First-principles data

When Rb$_{2}$Hg$_{2}$PdCl$_{8}$ [C2/m] is calculated with r²SCAN+rVV10, the r.m.s. amplitude of vibration of rubidium parallel to the a axis at 298 K is 0.144 Å, the b-axis RMS displacement of Rb at 298 K is 0.170 Å, the root mean square atomic displacement (Rb, ∥ c, 298 K) is 0.162 Å, the r.m.s. amplitude of vibration of mercury parallel to the a axis at 298 K is 0.136 Å, the b-axis RMS displacement of Hg at 298 K is 0.213 Å and the root mean square atomic displacement (Hg, ∥ c, 298 K) is 0.163 Å.
We ran HSE06 on a random alloy of Cd0.75Zn0.25Se [P63mc] and found that its bandgap calculated with spin–orbit coupling (SOC) is 1.62 eV and its computed bowing parameter b of the energy gap is 0.40 eV.
When Ni$_{2}$Fe$_{3}$Sn(PO$_{4}$)$_{6}$ [R3] is calculated with r2SCAN, the Fermi-level density of states g(E$_{F}$) in the presence of SOC is 0.16 per eV per atom.
We ran HSE06 on Ba$_{8}$SiGe$_{3}$O$_{16}$ [Pm] and found that its average distance d$_{avg}$ from Si to the 4 nearest atoms is 1.641 Å and its average distance d$_{avg}$ from Ge to the 4 nearest atoms is 1.755 Å.